r²SCAN run on PdSn2 [Fm-3m] finished: density = 8.39 g/cm³, energy above competing phases = -2 meV/atom, cohesive energy = 3.88 eV/atom, states at Fermi level = 0.35 per eV per atom
r2SCAN+U run on orthorhombic YbFeO3 finished: density = 8.33 g/cm³ [measured: density = 8.353 g/cm³ (single crystal, X-ray density, X-ray diffraction)]
r2SCAN+rVV10 run on GdW3(N3)24 [P3] finished: density = 2.55 g/cm³, energy above competing phases = 714 meV/atom, cohesive energy = 4.38 eV/atom
r²SCAN run on CaTh2CuAs3Te [C2] finished: density = 7.68 g/cm³, energy above competing phases = 169 meV/atom, cohesive energy = 4.82 eV/atom
r2SCAN+rVV10 run on amorphous Ge26Sn8Se45Te21 (remark: a learned potential made the glass) finished: density = 4.844 g/cm³, Young's modulus = 19.4 GPa, mean coordination = 2.67, mean bond length = 2.539 Å, formation energy = -0.149 eV/atom
r²SCAN run on KVF2Cl2 [P4/mmm] finished: density = 2.708 g/cm³, mean distance to the nearest neighbour = 2.299 Å, lattice constant a = 3.866 Å, lattice constant c = 8.163 Å, mean distance from the V site to its 4 nearest neighbours = 1.933 Å
r²SCAN run on a-Si38Ta62 (remark: a learned potential made the glass) finished: density = 12.5 g/cm³
r2SCAN+rVV10 run on Ru2AgP3 [Pm] finished: density = 7.56 g/cm³, energy above competing phases = 85 meV/atom, cohesive energy = 5.01 eV/atom, states at Fermi level = 0.15 per eV per atom
r²SCAN run on amorphous Co78B14W8 (remark: a learned potential made the glass) finished: density = 9.809 g/cm³, mean coordination = 12.2, mean bond length = 2.460 Å, formation energy = 0.105 eV/atom
HSE run on NdDyBiO4I [P4mm] finished: density = 7.71 g/cm³, energy above competing phases = 41 meV/atom
r²SCAN run on tetragonal Nb5Ge3 finished: density = 8.43 g/cm³, energy above competing phases = -39 meV/atom, cohesive energy = 6.01 eV/atom, states at Fermi level = 0.41 per eV per atom [measured: density = 8.55 g/cm³ (W5Si3 type, X-ray density)]
r²SCAN run on Ca3Hf5C5O3 [P4/mmm] finished: density = 8.99 g/cm³, energy above competing phases = 72 meV/atom, cohesive energy = 7.10 eV/atom, states at Fermi level = 0.08 per eV per atom
r²SCAN run on LaPtCd [Cmcm] finished: density = 10.02 g/cm³, energy above competing phases = 34 meV/atom, cohesive energy = 4.47 eV/atom, states at Fermi level = 0.47 per eV per atom
r²SCAN run on Sc2SnO5 [P2_1/c], spin polarisation off finished: density = 5.08 g/cm³, cohesive energy = 6.24 eV/atom
r2SCAN+rVV10 run on melt-quenched amorphous Hf0.65Al0.35O1.825 (remark: a learned potential made the glass) finished: density = 7.68 g/cm³
r²SCAN run on Na3Mn2P3 [P2_1] finished: density = 2.86 g/cm³, energy above competing phases = 33 meV/atom, cohesive energy = 3.11 eV/atom
r²SCAN run on Ti3V2Mn3 [Immm] finished: density = 6.25 g/cm³, energy above competing phases = 45 meV/atom, cohesive energy = 4.24 eV/atom, states at Fermi level = 0.77 per eV per atom
r²SCAN run on LaY4Ag [P4/mmm] finished: density = 5.43 g/cm³
r²SCAN run on a-B12Fe69Ta19 (remark: a learned potential made the glass) finished: density = 10.063 g/cm³, mean coordination = 12.305, mean bond length = 2.594 Å, formation energy = 0.057 eV/atom
r²SCAN run on NaLu2F7 [Cmm2] finished: density = 5.05 g/cm³, energy above competing phases = 55 meV/atom, cohesive energy = 5.66 eV/atom
r2SCAN+D4 run on Bi2Se2S [R-3m] finished: density = 7.13 g/cm³, energy above competing phases = -2 meV/atom
a learned potential run on amorphous Al62Si38 oxynitride with 31% N finished: density = 2.846 g/cm³, number density = 84.599 atoms/nm³, mean coordination of the cations = 4.188
r²SCAN run on ScTiN [C2/m] finished: density = 4.21 g/cm³, cohesive energy = 5.90 eV/atom, states at Fermi level = 0.366 per eV per atom
r²SCAN run on LaScZn3 [Cmcm] finished: density = 5.98 g/cm³